{"compound": "ordered Ba0.5Ca0.5O", "space_group": "Pnma, #62", "system": "point defect Ce_Ca, at the allowed chemical potentials that minimize its formation energy", "method": "r2SCAN with HSE06 band edges", "remark": "further charges may be stable", "charge-state +2 formation energy (EF at the VB maximum) [eV]": -5.81, "charge-state +1 formation energy (EF at the VB maximum) [eV]": -3.38}
{"compound": "Cd2HgS3", "space_group": "Cc, #9", "system": "point defect V_Cd, lattice site 4a (0.5 0.08 0.5), growth environment most favourable for its incorporation", "method": "r2SCAN+rVV10 with HSE06 band edges", "remark": "further charges may be stable", "charge-state +4 formation energy (EF at the VB maximum) [eV]": 0.75, "charge-state +3 formation energy (EF at the VB maximum) [eV]": 0.86, "charge-state +2 formation energy (EF at the VB maximum) [eV]": 0.86, "charge-state 0 formation energy (EF at the VB maximum) [eV]": 1.90, "charge-state -2 formation energy (EF at the VB maximum) [eV]": 3.62}